First-principles data

- beta-MnO2 in P42/mnm: r²SCAN conventional cell volume 54.96 Å³, number of atoms in the cell 6, volume per atom 9.160 Å³
- HfGeP in P4/nmm: PET-MAD-S 1.6 (machine-learned potential) conventional cell volume 105.5 Å³, number of formula units Z 2
- Mg3NiPd2 intermetallic in P4/mmm: r²SCAN conventional cell volume (Z = 1) 90.18 Å³, volume per atom 15.03 Å³
- Tl2MnCrBr6 (thallium manganese chromium bromide) in I4/m: r2SCAN+U+rVV10 conventional cell volume 573.4 Å³, number of atoms in the cell 20
- Ga8AsN7 in Fm-3m: PET-OMat-S (machine-learned potential) conventional cell volume 704.3 Å³, number of atoms in the cell 64
- Ti3Zn2Si (titanium zinc silicide) in P4/mmm: HSEsol conventional cell volume (Z = 1) 87.29 Å³, volume per atom 14.55 Å³
- Sr2NbSnO6 in I4/m: r²SCAN conventional cell volume (Z = 2) 274.9 Å³, volume per atom 13.75 Å³
- Bi2In3S7 (bismuth indium sulfide) in Cmc21: r2SCAN+rVV10 conventional cell volume (48 atoms) 1177 Å³, volume per atom 24.52 Å³